ZnPdSc2 (Immm, #71); SevenNet-0 (machine-learned potential); cell volume V (Z = 2): 148.8 Å³; volume per atom: 18.60 Å³
SnTiZn2O6 (R3, #146); PBEsol; cell volume V (hexagonal axes): 321.1 Å³; number of formula units Z: 3